Simulation summary

Q: What does r2SCAN give for La2NiCu3Sb4 (P-4m2)?
A: The average volume per atom is 21.5 Å³ per atom.

Q: What does DD-RSH-CAM, as a correction to r2SCAN+rVV10 give for the InSiSe3 (0001) surface (P-31m)?
A: The surface DD-RSH-CAM ionization potential is 6.45 eV and the E_vac − E_CBM (DD-RSH-CAM) is 4.55 eV.